r2SCAN+rVV10 run on ZrCl4 (I4/mmm) finished: unit cell volume = 261.6 Å³, number of formula units Z = 2, volume per atom = 26.16 Å³
PET-OMAD-S (machine-learned potential) run on Ag2 Cd1 Se2 Te2 Zr1 (Fmm2, No. 42) finished: conventional cell volume = 949.8 Å³, number of atoms in the cell = 32, volume per atom = 29.68 Å³
SevenNet-0 (machine-learned potential) run on In2 O7 Si1 Sn1 (Cm, No. 8) finished: unit cell volume (Z = 2) = 304.8 Å³
rev-vdW-DF2 run on Cd1 S1 Se4 (Pmn21, No. 31) finished: unit cell volume = 380.2 Å³, number of formula units Z = 2
r2SCAN run on Hf2 Mn3 Ni1 (R-3m, No. 166) finished: conventional cell volume (hexagonal axes, Z = 3) = 278.5 Å³, volume per atom = 15.47 Å³
r2SCAN run on Ta1 W4 Zr1 (P63mc, No. 186) finished: unit cell volume = 215.1 Å³, number of formula units Z = 2
HSE06 run on cubic perovskite BaMoO3 finished: unit cell volume = 64.65 Å³, number of atoms in the cell = 5
r2SCAN run on La3 Pb7 (Cmmm, No. 65) finished: unit cell volume = 617.0 Å³, number of atoms in the cell = 20, volume per atom = 30.85 Å³
r2SCAN+rVV10 run on B3 Ni2 (P63/mmc, No. 194) finished: unit cell volume = 82.46 Å³, number of atoms in the cell = 10
PBEsol run on Hg1 Mg2 S4 Zn1 (I-42m, No. 121) finished: unit-cell volume = 356.5 Å³, number of formula units Z = 2, volume per atom = 22.28 Å³
r2SCAN0 run on F48 La1 Ti7 Zn8 (R-3, No. 148) finished: cell volume (hexagonal axes, 192 atoms) = 2579 Å³
EAM (force field) run on Cu6Al5 (C2/c) finished: cell volume = 631.9 Å³, number of formula units Z = 4, volume per atom = 14.36 Å³